First-principles data

formula  space group  method  total magnetic moment per atom [μ_B/atom]
orthorhombic NbAgSe3  Pnma  r²SCAN+rVV10  0.00